Calculated properties

Formula & Space group & Method & Result \\
\hline
Y$_5$Ga$_4$ & C2/m & DFT (r2SCAN) & worst-axis ρ$_{0λ}$ 37.7 ×10⁻¹⁶ Ω m²; degree of spin polarization of the current 37 % \\
Ba$_2$MgPt$_2$ & Ibam & DFT (r2SCAN) & worst-axis ρ$_{0λ}$ 82.1 ×10⁻¹⁶ Ω m² \\
LaCuAg & C2/m & DFT (r2SCAN) & worst-axis ρ$_{0λ}$ 26.0 ×10⁻¹⁶ Ω m² \\
Au$_2$GeSb & R$\bar{3}$m & DFT (r2SCAN) & worst-axis ρ$_{0λ}$ 9.16 ×10⁻¹⁶ Ω m² \\
Mg2Rh5PdB2 & P4/mbm & DFT (r2SCAN) & worst-axis ρ$_{0λ}$ 28.4 ×10⁻¹⁶ Ω m² \\
ScZr$_2$NiAu$_2$Al$_3$ & Amm2 & DFT (r2SCAN) & worst-axis ρ$_{0λ}$ 37.4 ×10⁻¹⁶ Ω m² \\
LaSc$_2$Se$_4$ & Cmcm & DFT (r2SCAN) & worst-axis ρ$_{0λ}$ 80.8 ×10⁻¹⁶ Ω m² \\
Hf2In5 & P4/mbm & DFT (r2SCAN) & worst-axis ρ$_{0λ}$ 49.7 ×10⁻¹⁶ Ω m² \\
Sc$_4$RhPd$_2$ & Cmmm & DFT (r2SCAN) & worst-axis ρ$_{0λ}$ 26.4 ×10⁻¹⁶ Ω m² \\
LaPdGa4 & Cmcm & DFT (r2SCAN) & worst-axis ρ$_{0λ}$ 24.9 ×10⁻¹⁶ Ω m² \\
Zr3Ni2 & P4/mbm & DFT (r2SCAN) & worst-axis ρ$_{0λ}$ 25.0 ×10⁻¹⁶ Ω m² \\
Ce$_2$Al$_3$Ge$_4$ & Cmce & DFT (r2SCAN) & worst-axis ρ$_{0λ}$ 55.4 ×10⁻¹⁶ Ω m²; degree of spin polarization of the current -24 % \\